When La5Sb4Te3 (I4/mmm) is calculated with r2SCAN+rVV10, the conventional cell volume (24 atoms) is 796.1 Å³. When Zr6SnBi2 (P-62m, #189) is calculated with DFT-r2SCAN, the conventional cell volume (9 atoms) is 213.5 Å³. We ran DFT-PBEsol on W2CoCu (P4/mmm, #123) and found that its conventional cell volume is 52.69 Å³ and its number of formula units Z is 1. When NaAg6O8 (Fm-3m, #225) is calculated with DFT-r2SCAN, the conventional cell volume (Z = 4) is 944.4 Å³. When potassium niobate (R-3, #148) is calculated with DFT-r2SCAN, the conventional cell volume (hexagonal axes) is 456.0 Å³, the number of formula units Z is 6 and the volume per atom is 15.20 Å³. We ran SevenNet-l3i5 (machine-learned potential) on La6SnPb2 (Amm2, #38) (remark: doubtful) and found that its conventional cell volume (Z = 2) is 621.5 Å³ and its volume per atom is 34.53 Å³. We ran optB86b-vdW on carbon (R-3m, #166) and found that its conventional cell volume (hexagonal axes) is 107.6 Å³ and its number of atoms in the cell is 12. When CdGaAsS (R3m, #160) is calculated with DFT (LDA), the conventional cell volume (hexagonal axes) is 277.7 Å³ and the number of atoms in the cell is 12. When germanium phosphide (P-3m1, #164) is calculated with rev-vdW-DF2, the conventional cell volume is 81.20 Å³ and the number of atoms in the cell is 4. When Li2ScInO4 (I-4m2, #119) is calculated with DFT-PBE, the conventional cell volume (16 atoms) is 175.5 Å³. We ran optB88-vdW on MgCu2SnSe4 (I-4, #82) and found that its conventional cell volume is 404.1 Å³, its number of atoms in the cell is 16 and its volume per atom is 25.26 Å³. When Tl2BiSbSe4 (C2/m, #12) is calculated with CHGNet 0.3.0 (machine-learned potential), the conventional cell volume is 484.8 Å³ and the number of formula units Z is 2.